First-principles data

DFT (r2SCAN) run on Zr5CAs3 [P6_3/mcm] finished: plasma energy = 2.49 eV, root mean square (RMS) electron velocity on the Fermi surface = 2.62 ×10⁵ m/s, ρλ = 24.6 ×10⁻¹⁶ Ω m², plasma frequency along the direction where it is lowest = 2.02 eV, largest intraband plasma frequency = 3.24 eV, ρ_0λ along the best axis = 16.6 ×10⁻¹⁶ Ω m²
DFT (r2SCAN) run on Sc-Zr-Pd compound ScZr3Pd12 [P4/mmm] finished: plasma energy = 3.08 eV, root mean square (RMS) electron velocity on the Fermi surface = 8.15 ×10⁵ m/s, ρλ = 43.5 ×10⁻¹⁶ Ω m², plasma frequency along the direction where it is lowest = 2.56 eV, largest intraband plasma frequency = 3.32 eV, ρ_0λ along the best axis = 38.8 ×10⁻¹⁶ Ω m²
DFT (r2SCAN) run on Zr-Ag-Al compound Zr2AgAl2 [P4/mbm] finished: plasma energy = 2.61 eV, root mean square (RMS) electron velocity on the Fermi surface = 3.96 ×10⁵ m/s, ρλ = 29.2 ×10⁻¹⁶ Ω m², plasma frequency along the direction where it is lowest = 2.15 eV, largest intraband plasma frequency = 3.35 eV, ρ_0λ along the best axis = 17.3 ×10⁻¹⁶ Ω m²
DFT (r2SCAN) run on HfTi5Mn4 [P4/mmm] finished: plasma energy = 3.88 eV, root mean square (RMS) electron velocity on the Fermi surface = 2.89 ×10⁵ m/s, ρλ = 10.0 ×10⁻¹⁶ Ω m², plasma frequency along the direction where it is lowest = 2.13 eV, largest intraband plasma frequency = 4.50 eV, ρ_0λ along the best axis = 7.46 ×10⁻¹⁶ Ω m²
DFT (r2SCAN) run on Ca3Pt2Sn7 [Cmmm] finished: plasma energy = 4.47 eV, root mean square (RMS) electron velocity on the Fermi surface = 6.44 ×10⁵ m/s, ρλ = 17.2 ×10⁻¹⁶ Ω m², plasma frequency along the direction where it is lowest = 2.81 eV, largest intraband plasma frequency = 5.12 eV, ρ_0λ along the best axis = 13.2 ×10⁻¹⁶ Ω m²
DFT (r2SCAN) run on ordered Hf0.5Ti0.5NiCuGa [P-4m2] finished: plasma energy = 3.34 eV, root mean square (RMS) electron velocity on the Fermi surface = 3.88 ×10⁵ m/s, ρλ = 17.7 ×10⁻¹⁶ Ω m², plasma frequency along the direction where it is lowest = 3.20 eV, largest intraband plasma frequency = 3.41 eV, ρ_0λ along the best axis = 16.9 ×10⁻¹⁶ Ω m²
DFT (r2SCAN) run on Mg2Ir2Si (magnesium iridium silicide) [Immm] finished: plasma energy = 5.70 eV, root mean square (RMS) electron velocity on the Fermi surface = 7.52 ×10⁵ m/s, ρλ = 12.2 ×10⁻¹⁶ Ω m², plasma frequency along the direction where it is lowest = 4.73 eV, largest intraband plasma frequency = 7.13 eV, ρ_0λ along the best axis = 8.49 ×10⁻¹⁶ Ω m²
DFT (r2SCAN) run on HfZrTiPd4As4 [Pm] finished: plasma energy = 1.04 eV, root mean square (RMS) electron velocity on the Fermi surface = 2.42 ×10⁵ m/s, ρλ = 119 ×10⁻¹⁶ Ω m², plasma frequency along the direction where it is lowest = 0.82 eV, largest intraband plasma frequency = 1.16 eV, ρ_0λ along the best axis = 92.7 ×10⁻¹⁶ Ω m²
DFT (r2SCAN) run on Ba-Sr-Ag compound BaSrAg3 [Cmcm] finished: plasma energy = 3.66 eV, root mean square (RMS) electron velocity on the Fermi surface = 5.87 ×10⁵ m/s, ρλ = 23.1 ×10⁻¹⁶ Ω m², plasma frequency along the direction where it is lowest = 3.23 eV, largest intraband plasma frequency = 4.09 eV, ρ_0λ along the best axis = 18.6 ×10⁻¹⁶ Ω m²
DFT (r2SCAN) run on SrCaGe3 (strontium calcium germanide) [Cmcm] finished: plasma energy = 3.40 eV, root mean square (RMS) electron velocity on the Fermi surface = 5.84 ×10⁵ m/s, ρλ = 26.6 ×10⁻¹⁶ Ω m², plasma frequency along the direction where it is lowest = 2.33 eV, largest intraband plasma frequency = 4.18 eV, ρ_0λ along the best axis = 18.8 ×10⁻¹⁶ Ω m²
DFT (r2SCAN) run on Ag2CuSnS4 [I-4] finished: plasma energy = 2.45 eV, root mean square (RMS) electron velocity on the Fermi surface = 2.80 ×10⁵ m/s, ρλ = 24.9 ×10⁻¹⁶ Ω m², plasma frequency along the direction where it is lowest = 2.40 eV, largest intraband plasma frequency = 2.47 eV, ρ_0λ along the best axis = 24.3 ×10⁻¹⁶ Ω m²
DFT (r2SCAN) run on SrAu8Zn4 [I4/mmm] finished: plasma energy = 5.83 eV, root mean square (RMS) electron velocity on the Fermi surface = 9.38 ×10⁵ m/s, ρλ = 14.2 ×10⁻¹⁶ Ω m², plasma frequency along the direction where it is lowest = 5.69 eV, largest intraband plasma frequency = 5.90 eV, ρ_0λ along the best axis = 14.0 ×10⁻¹⁶ Ω m²
DFT (r2SCAN) run on La3Co4Ge4 (lanthanum cobalt germanide) [I-43m] finished: plasma energy = 1.84 eV, root mean square (RMS) electron velocity on the Fermi surface = 2.39 ×10⁵ m/s, ρλ = 36.6 ×10⁻¹⁶ Ω m²
DFT (r2SCAN) run on Ca-Y-Ag compound CaYAg6 [C2/m] finished: plasma energy = 4.93 eV, root mean square (RMS) electron velocity on the Fermi surface = 6.59 ×10⁵ m/s, ρλ = 14.2 ×10⁻¹⁶ Ω m², plasma frequency along the direction where it is lowest = 4.55 eV, largest intraband plasma frequency = 5.22 eV, ρ_0λ along the best axis = 13.0 ×10⁻¹⁶ Ω m²
DFT (r2SCAN) run on Ca-Au-Zn-Ga compound CaAu4ZnGa2 [R-3m] finished: plasma energy = 6.18 eV, root mean square (RMS) electron velocity on the Fermi surface = 9.77 ×10⁵ m/s, ρλ = 12.9 ×10⁻¹⁶ Ω m², plasma frequency along the direction where it is lowest = 3.87 eV, largest intraband plasma frequency = 7.06 eV, ρ_0λ along the best axis = 10.2 ×10⁻¹⁶ Ω m²
DFT (r2SCAN) run on Ca3Ir2Si3 (calcium iridium silicide) [Pnma] finished: plasma energy = 1.78 eV, root mean square (RMS) electron velocity on the Fermi surface = 2.15 ×10⁵ m/s, ρλ = 36.4 ×10⁻¹⁶ Ω m², plasma frequency along the direction where it is lowest = 1.41 eV, largest intraband plasma frequency = 2.20 eV, ρ_0λ along the best axis = 27.0 ×10⁻¹⁶ Ω m²
DFT (r2SCAN) run on Ca3AgGa3 [C2/m] finished: plasma energy = 3.08 eV, root mean square (RMS) electron velocity on the Fermi surface = 3.56 ×10⁵ m/s, ρλ = 20.0 ×10⁻¹⁶ Ω m², plasma frequency along the direction where it is lowest = 2.34 eV, largest intraband plasma frequency = 3.59 eV, ρ_0λ along the best axis = 15.1 ×10⁻¹⁶ Ω m²
DFT (r2SCAN) run on Ba4LaPd3O12 (barium lanthanum palladium oxide) [C2/m] finished: plasma energy = 0.69 eV, root mean square (RMS) electron velocity on the Fermi surface = 0.86 ×10⁵ m/s, ρλ = 96.7 ×10⁻¹⁶ Ω m², plasma frequency along the direction where it is lowest = 0.51 eV, largest intraband plasma frequency = 0.92 eV, ρ_0λ along the best axis = 57.8 ×10⁻¹⁶ Ω m²
DFT (r2SCAN) run on Ta5Nb4Au2 [P-1] finished: plasma energy = 3.41 eV, root mean square (RMS) electron velocity on the Fermi surface = 3.02 ×10⁵ m/s, ρλ = 14.2 ×10⁻¹⁶ Ω m², plasma frequency along the direction where it is lowest = 2.95 eV, largest intraband plasma frequency = 3.93 eV, ρ_0λ along the best axis = 11.1 ×10⁻¹⁶ Ω m²
DFT (r2SCAN) run on Ba-Pt-Zn compound Ba6Pt2Zn [P-31m] finished: plasma energy = 1.88 eV, root mean square (RMS) electron velocity on the Fermi surface = 3.77 ×10⁵ m/s, ρλ = 53.7 ×10⁻¹⁶ Ω m², plasma frequency along the direction where it is lowest = 1.66 eV, largest intraband plasma frequency = 2.27 eV, ρ_0λ along the best axis = 38.4 ×10⁻¹⁶ Ω m²
DFT (r2SCAN) run on La2Rh3PdSb4 [P-4m2] finished: plasma energy = 3.81 eV, root mean square (RMS) electron velocity on the Fermi surface = 4.55 ×10⁵ m/s, ρλ = 16.3 ×10⁻¹⁶ Ω m², plasma frequency along the direction where it is lowest = 2.70 eV, largest intraband plasma frequency = 4.27 eV, ρ_0λ along the best axis = 13.2 ×10⁻¹⁶ Ω m²
DFT (r2SCAN) run on La-Hf compound La3Hf [I4/mmm] finished: plasma energy = 3.99 eV, root mean square (RMS) electron velocity on the Fermi surface = 4.05 ×10⁵ m/s, ρλ = 13.1 ×10⁻¹⁶ Ω m², plasma frequency along the direction where it is lowest = 3.99 eV, largest intraband plasma frequency = 4.00 eV, ρ_0λ along the best axis = 13.0 ×10⁻¹⁶ Ω m²
r2SCAN+U run on Sr4Ti4O11 (strontium titanium oxide) [Amm2] finished: plasma energy = 1.77 eV, root mean square (RMS) electron velocity on the Fermi surface = 2.97 ×10⁵ m/s, ρλ = 48.1 ×10⁻¹⁶ Ω m², plasma frequency along the direction where it is lowest = 1.68 eV, largest intraband plasma frequency = 1.87 eV, ρ_0λ along the best axis = 43.3 ×10⁻¹⁶ Ω m²
DFT (r2SCAN) run on YRhAs (yttrium rhodium arsenide) [Pnma] finished: plasma energy = 2.79 eV, root mean square (RMS) electron velocity on the Fermi surface = 2.84 ×10⁵ m/s, ρλ = 20.3 ×10⁻¹⁶ Ω m², plasma frequency along the direction where it is lowest = 1.99 eV, largest intraband plasma frequency = 3.17 eV, ρ_0λ along the best axis = 15.3 ×10⁻¹⁶ Ω m²